First-principles data

Ag2MnF8 (C2/m, monoclinic) was studied in r²SCAN+U, where its energy above the ground-state hull equals 39 meV per atom and its mass per unit volume equals 4.86 g/cm³.